DFT results

According to r2SCAN + spin-orbit coupling, Mn3Pd2Au3 (No. 189) has a magnetic anisotropy energy density of 0.98 MJ/m³ and a MCA energy of 0.26 meV per magnetic atom.

At the r2SCAN + spin-orbit coupling level, Li3FeN2 (No. 72) shows a magnetic anisotropy energy density of 0.0085 MJ/m³ and a MCA energy of 0.0029 meV per magnetic atom.